r2SCAN+rVV10 gives RaOs2F12 in P-1 a layer electron affinity of 6.46 eV, a layer thickness between outermost nuclei of 7.87 Å, a layer spacing in the crystal of 8.65 Å and a shortest contact between layers of 2.77 Å.